With MACE-MPA-0 (machine-learned potential), we obtain for Pb₃GeS₂Te₂ (No. 123) a volume of the conventional unit cell of 239.5 Å³ and a number of atoms in the cell of 8.
Calculations on Cs₂NaInF₆ (No. 225) with DFT (LDA) yield a volume of the conventional unit cell (40 atoms) of 649.5 Å³ and a volume per atom of 16.24 Å³.
Calculations on LiMgAuSn (No. 216) with WC yield a volume of the conventional unit cell of 291.7 Å³ and a number of formula units Z of 4.
Calculations on NbTaC₂ (No. 123) with revPBE yield a volume of the conventional unit cell of 45.36 Å³ and a number of formula units Z of 1.
Calculations on TiCoBeAl (No. 216) with DFT-r2SCAN yield a volume of the conventional unit cell of 189.4 Å³ and a number of formula units Z of 4.
With MACE-MPA-0 (machine-learned potential), we obtain for Y₆ZnInC₂ (No. 123) a volume of the conventional unit cell of 233.9 Å³ and a number of formula units Z of 1.
With DFT-HSE06, we obtain for LaCuO3 (R-3c) a volume of the conventional unit cell (hexagonal axes) of 343.2 Å³ and a number of atoms in the cell of 30.
With rev-vdW-DF2, we obtain for Ge₂SSe (No. 31) a volume of the conventional unit cell of 178.4 Å³ and a number of formula units Z of 2.